Calculated properties

orthorhombic HfCuScSe₄ in Imma
functional: MACE-MPA-0+D3(BJ) (machine-learned potential)
lowest optical phonon at the zone centre (negative if imaginary): 49.22 cm⁻¹

KNa2Sb in Fm-3m, interstitial H
functional: r²SCAN+rVV10, against HSE06's band edges
defect's donor level, below the conduction-band bottom: 0.36 eV
defect's acceptor level, above the valence-band top: 1.17 eV
defect's deepest level, from the nearer band edge: 0.36 eV
formation energy of interstitial H⁺ at the valence-band top: 0.84 eV

huntite-type GdAl₃B₄O₁₂
functional: r2SCAN
hole mass (in the ab plane): 19 m_e

tetragonal NiBa₂F₆ in I4/mmm
functional: r²SCAN+U
energy above hull: 6 meV/atom
density: 5.54 g/cm³

Sr4BiPO in I4mm
functional: r²SCAN+rVV10
rms displacement at 298 K (Sr, c): 0.117 Å
rms displacement at 298 K (Sr, perpendicular to c): 0.123 Å
rms displacement at 298 K (Bi, c): 0.087 Å
rms displacement at 298 K (Bi, perpendicular to c): 0.103 Å
rms displacement at 298 K (P, c): 0.094 Å
rms displacement at 298 K (P, perpendicular to c): 0.114 Å

rhombohedral Sn₄AuCo₂ in R3̄m
functional: r2SCAN
resistivity times mean free path along worst axis: 31.1 ×10⁻¹⁶ Ω m²

rhombohedral SrPbB₂O₆ in R3̄
functional: r2SCAN
computed band gap: 2.51 eV

full-Heusler GaFeCo₂
functional: r2SCAN
nearest neighbours (Co–Fe): 2.46 Å
nearest neighbours (Co–Ga): 2.46 Å

cubic Rh₇Sc in Fm3̄m
functional: r2SCAN
plasma frequency: 6.86 eV
rms Fermi velocity: 5.60 ×10⁵ m/s
resistivity times mean free path: 6.15 ×10⁻¹⁶ Ω m²

monoclinic BiBa in C2/m
functional: HSE06
remark: doubtful: it includes the strain energy of another functional's geometry
formation energy: -0.98 eV/atom

orthorhombic In₅SbP₂S₃ in Pmm2
functional: PET-OMat-S (machine-learned potential)
volume: 29.5 Å³/atom

R3̄ ZnSnF₆(011̄2) with a P6₃/mmc Ho(101̄0) overlayer
functional: r²SCAN+rVV10
shortest distance across: 2.09 Å
interface dipole: -2.89 eV